DFT results

KZn(CO3)F in P-6c2
functional: r2SCAN
electric field gradient V_zz at K: -1.98 ×10²¹ V/m²
K quadrupolar asymmetry parameter η_Q: 0.00
magnitude of C_Q(K): 2.89 MHz
highest pure quadrupole resonance frequency of potassium: 1.45 MHz
electric field gradient V_zz at Zn: 1.90 ×10²¹ V/m²
Zn quadrupolar asymmetry parameter η_Q: 0.00

Ca4Mg3H14 in P-62m
functional: r2SCAN
electric field gradient V_zz at Mg: 1.91 ×10²¹ V/m²
Mg quadrupolar asymmetry parameter η_Q: 0.18
magnitude of C_Q(Mg): 9.19 MHz
highest pure quadrupole resonance frequency of magnesium: 2.74 MHz

Sc3Pd12Sb in P4/mmm
functional: r2SCAN
electric field gradient V_zz at Sb: 2.46 ×10²¹ V/m²
Sb quadrupolar asymmetry parameter η_Q: 0.00
magnitude of C_Q(Sb): 32.3 MHz
highest pure quadrupole resonance frequency of antimony: 9.69 MHz

Cs6H3IBr2 in C2/m
functional: r2SCAN+rVV10
electric field gradient V_zz at I: 3.57 ×10²¹ V/m²
I quadrupolar asymmetry parameter η_Q: 0.37
magnitude of C_Q(I): 59.4 MHz
highest pure quadrupole resonance frequency of iodine: 17.4 MHz
electric field gradient V_zz at Br: 2.18 ×10²¹ V/m²
Br quadrupolar asymmetry parameter η_Q: 0.15

CaNiAsN in P4/nmm
functional: r2SCAN
electric field gradient V_zz at Ca: 0.87 ×10²¹ V/m²
Ca quadrupolar asymmetry parameter η_Q: 0.00
magnitude of C_Q(Ca): 0.863 MHz
highest pure quadrupole resonance frequency of calcium: 0.185 MHz
electric field gradient V_zz at Ni: -2.23 ×10²¹ V/m²
Ni quadrupolar asymmetry parameter η_Q: 0.00

Mg2NiAs2 in P63/mmc
functional: r2SCAN
electric field gradient V_zz at Mg: 0.48 ×10²¹ V/m²
Mg quadrupolar asymmetry parameter η_Q: 0.00
magnitude of C_Q(Mg): 2.32 MHz
highest pure quadrupole resonance frequency of magnesium: 0.697 MHz
electric field gradient V_zz at Ni: 5.18 ×10²¹ V/m²
Ni quadrupolar asymmetry parameter η_Q: 0.00

ScAgIn2 in P4/mmm
functional: r2SCAN
electric field gradient V_zz at In: 11.1 ×10²¹ V/m²
In quadrupolar asymmetry parameter η_Q: 0.01
magnitude of C_Q(In): 208 MHz
highest pure quadrupole resonance frequency of indium: 34.7 MHz

TiV2Ir in Ama2
functional: r2SCAN
electric field gradient V_zz at Ti: 4.04 ×10²¹ V/m²
Ti quadrupolar asymmetry parameter η_Q: 0.07
magnitude of C_Q(Ti): 24.2 MHz
highest pure quadrupole resonance frequency of titanium: 5.17 MHz

AgPH2Se2 in C2/m
functional: r2SCAN+rVV10
electric field gradient V_zz at Ag: 5.90 ×10²¹ V/m²
Ag quadrupolar asymmetry parameter η_Q: 0.21
electric field gradient V_zz at P: 2.52 ×10²¹ V/m²
P quadrupolar asymmetry parameter η_Q: 0.66
electric field gradient V_zz at H: 1.61 ×10²¹ V/m²
H quadrupolar asymmetry parameter η_Q: 0.02

Ra2Os7O18 in P-1
functional: r2SCAN
electric field gradient V_zz at Ra: -13.4 ×10²¹ V/m²
Ra quadrupolar asymmetry parameter η_Q: 0.18

ScHf2Ti3 in P-62m
functional: r2SCAN
electric field gradient V_zz at Sc: 2.10 ×10²¹ V/m²
Sc quadrupolar asymmetry parameter η_Q: 0.03
magnitude of C_Q(Sc): 11.1 MHz
highest pure quadrupole resonance frequency of scandium: 2.39 MHz
electric field gradient V_zz at Hf: 6.31 ×10²¹ V/m²
Hf quadrupolar asymmetry parameter η_Q: 0.05

RuIrF6 in R-3
functional: r2SCAN
electric field gradient V_zz at Ru: 17.3 ×10²¹ V/m²
Ru quadrupolar asymmetry parameter η_Q: 0.00
magnitude of C_Q(Ru): 193 MHz
highest pure quadrupole resonance frequency of ruthenium: 57.8 MHz
electric field gradient V_zz at F: 17.1 ×10²¹ V/m²
F quadrupolar asymmetry parameter η_Q: 0.47

La3In2Ge in P-3m1
functional: r2SCAN
electric field gradient V_zz at In: -5.35 ×10²¹ V/m²
In quadrupolar asymmetry parameter η_Q: 0.00
magnitude of C_Q(In): 99.9 MHz
highest pure quadrupole resonance frequency of indium: 16.7 MHz
electric field gradient V_zz at Ge: 8.29 ×10²¹ V/m²
Ge quadrupolar asymmetry parameter η_Q: 0.00

Rh8SnGe2 in Immm
functional: r2SCAN
electric field gradient V_zz at Sn: 2.95 ×10²¹ V/m²
Sn quadrupolar asymmetry parameter η_Q: 0.81
electric field gradient V_zz at Ge: -4.19 ×10²¹ V/m²
Ge quadrupolar asymmetry parameter η_Q: 0.78
magnitude of C_Q(Ge): 19.9 MHz
highest pure quadrupole resonance frequency of germanium: 3.14 MHz

SrIrGa4 in Pmma
functional: r2SCAN
electric field gradient V_zz at Sr: -4.23 ×10²¹ V/m²
Sr quadrupolar asymmetry parameter η_Q: 0.97
magnitude of C_Q(Sr): 31.2 MHz
highest pure quadrupole resonance frequency of strontium: 4.79 MHz

ScTi2Co2 in I4/mmm
functional: r2SCAN
electric field gradient V_zz at Sc: 2.04 ×10²¹ V/m²
Sc quadrupolar asymmetry parameter η_Q: 0.00
magnitude of C_Q(Sc): 10.8 MHz
highest pure quadrupole resonance frequency of scandium: 2.32 MHz
electric field gradient V_zz at Ti: 3.43 ×10²¹ V/m²
Ti quadrupolar asymmetry parameter η_Q: 0.00

BaPd3Zn9 in C2/m
functional: r2SCAN
electric field gradient V_zz at Ba: 8.96 ×10²¹ V/m²
Ba quadrupolar asymmetry parameter η_Q: 0.02
magnitude of C_Q(Ba): 51.1 MHz
highest pure quadrupole resonance frequency of barium: 25.6 MHz

Ba2Cd(BO3)2 in C2/m
functional: r2SCAN
electric field gradient V_zz at B: 2.63 ×10²¹ V/m²
B quadrupolar asymmetry parameter η_Q: 0.07
magnitude of C_Q(B): 2.58 MHz
highest pure quadrupole resonance frequency of boron: 1.29 MHz

C20H22Cl2N2O6PdS2 in P-1
functional: r2SCAN+rVV10
electric field gradient V_zz at N: -2.57 ×10²¹ V/m²
N quadrupolar asymmetry parameter η_Q: 0.05
magnitude of C_Q(N): 1.27 MHz
highest pure quadrupole resonance frequency of nitrogen: 0.968 MHz
electric field gradient V_zz at S: -19.2 ×10²¹ V/m²
S quadrupolar asymmetry parameter η_Q: 0.12

Ca3MgBr2Cl6 in C2/m
functional: r2SCAN+rVV10
electric field gradient V_zz at Mg: -0.69 ×10²¹ V/m²
Mg quadrupolar asymmetry parameter η_Q: 0.50
magnitude of C_Q(Mg): 3.34 MHz
highest pure quadrupole resonance frequency of magnesium: 0.959 MHz
electric field gradient V_zz at Br: 9.14 ×10²¹ V/m²
Br quadrupolar asymmetry parameter η_Q: 0.92

Cs2MnGaS4 in Fddd
functional: r2SCAN+rVV10
electric field gradient V_zz at S: -8.07 ×10²¹ V/m²
S quadrupolar asymmetry parameter η_Q: 0.56
magnitude of C_Q(S): 13.5 MHz
highest pure quadrupole resonance frequency of sulfur: 7.11 MHz

NaLaBr4 in P2/c
functional: r2SCAN+rVV10
electric field gradient V_zz at Na: -0.21 ×10²¹ V/m²
Na quadrupolar asymmetry parameter η_Q: 0.41
magnitude of C_Q(Na): 0.531 MHz
highest pure quadrupole resonance frequency of sodium: 0.273 MHz
electric field gradient V_zz at La: -5.31 ×10²¹ V/m²
La quadrupolar asymmetry parameter η_Q: 0.23

cryolithionite (Na3Li3Al2F12)
functional: r2SCAN
electric field gradient V_zz at F: 6.01 ×10²¹ V/m²
F quadrupolar asymmetry parameter η_Q: 0.13

LaNiRhGaSb in P4/nmm
functional: r2SCAN
electric field gradient V_zz at La: 0.11 ×10²¹ V/m²
La quadrupolar asymmetry parameter η_Q: 0.00
magnitude of C_Q(La): 0.533 MHz
highest pure quadrupole resonance frequency of lanthanum: 0.114 MHz
electric field gradient V_zz at Rh: -3.03 ×10²¹ V/m²
Rh quadrupolar asymmetry parameter η_Q: 0.00